[r2SCAN+rVV10] orthorhombic Cs2S4VZn (Fddd): cell volume V (64 atoms) = 1896 Å³, volume per atom = 29.62 Å³
[r2SCAN+SOC] Zr2GaN (Cm): cell volume V = 129.2 Å³, number of formula units Z = 2, volume per atom = 16.15 Å³
[PBEsol] full-Heusler Ni2SnTi: cell volume V (16 atoms) = 220.3 Å³, volume per atom = 13.77 Å³
[LAK] monoclinic RhSi (P2_1/c): cell volume V (8 atoms) = 108.0 Å³
[PBE] chalcopyrite MgP2Sn: cell volume V (Z = 4) = 409.1 Å³
[r2SCAN] trigonal Al3Nb6O11 (P-3m1): cell volume V (Z = 1) = 224.2 Å³
[PBE] monoclinic F3La4N3 (P2/m): cell volume V (Z = 1) = 180.7 Å³
[r2SCAN] cubic Ba2Bi3CaLa (P2_13): cell volume V (28 atoms) = 1089 Å³
[LDA] rhombohedral Cd2Pb3S2Te3 (R3m): cell volume V (hexagonal axes) = 1027 Å³, number of formula units Z = 3
[rev-vdW-DF2] monoclinic Pt2S3Se5Zr2 (Pm): cell volume V = 264.8 Å³, number of formula units Z = 1
[r2SCAN] tetragonal B2SbTi5 (I4/mcm): cell volume V (Z = 4) = 467.2 Å³, volume per atom = 14.60 Å³
[SevenNet-l3i5 (machine-learned potential)] orthorhombic GeNi5 (Cmmm): cell volume V = 134.1 Å³, number of atoms in the cell = 12
[PBEsol] orthorhombic Ag (Cmcm): cell volume V = 133.3 Å³, number of atoms in the cell = 8
[r2SCAN] CsYMgSe3 (Cmcm): cell volume V = 764.2 Å³, number of atoms in the cell = 24, volume per atom = 31.84 Å³
[r2SCAN] orthorhombic PdSi3Y4 (Pmm2): cell volume V (Z = 1) = 177.9 Å³, volume per atom = 22.24 Å³
[PBEsol] NiWP2 (P63/mmc): cell volume V = 105.6 Å³, number of formula units Z = 2
[r2SCAN] tetragonal Al2BaBi2O12Pb3 (I4mm): cell volume V = 530.1 Å³, number of atoms in the cell = 40
[PBE] B3P2Sb (P3m1): cell volume V (6 atoms) = 83.16 Å³
[WC] CsC2N2Br (R-3m): cell volume V (hexagonal axes) = 605.9 Å³, number of atoms in the cell = 18
[r2SCAN] tetragonal Co8Fe (I4/mmm): cell volume V (Z = 2) = 195.8 Å³
[HSE06] AgTaO3 (C2/m): cell volume V (40 atoms) = 589.2 Å³
[PET-OMAD-S (machine-learned potential)] rhombohedral Al2AsP (R3m): cell volume V (hexagonal axes) = 259.6 Å³, number of formula units Z = 3
[r2SCAN] trigonal F6PaRb (P-31c): cell volume V = 351.5 Å³, number of atoms in the cell = 16
[MACE-MPA-0 (machine-learned potential)] CrMoN2 (P3m1): cell volume V = 74.17 Å³, number of atoms in the cell = 8, volume per atom = 9.271 Å³
[MS-B86bl] trigonal C2Ta2WZr (P3m1): cell volume V = 84.53 Å³, number of atoms in the cell = 6
[r2SCAN] rhombohedral BaCs2O6Se2 (R-3m): cell volume V (hexagonal axes, 33 atoms) = 720.7 Å³
[PBE] rhombohedral BiFeO3: cell volume V (hexagonal axes) = 383.2 Å³, number of atoms in the cell = 30, volume per atom = 12.77 Å³
[r2SCAN] NiAs-type TeZr (P6_3/mmc): cell volume V = 96.48 Å³, number of atoms in the cell = 4
[r2SCAN] Rh3Sn2 (P-3m1): cell volume V (Z = 1) = 89.00 Å³, volume per atom = 17.80 Å³
[r2SCAN] trigonal Al2O11Ta6 (P-3m1): cell volume V = 221.5 Å³, number of formula units Z = 1
[PBEsol] orthorhombic S2Sc4Ta (Cmcm): cell volume V = 546.9 Å³, number of atoms in the cell = 28, volume per atom = 19.53 Å³
[EAM (force field)] Co2Ag (P-3m1): cell volume V (Z = 2) = 79.70 Å³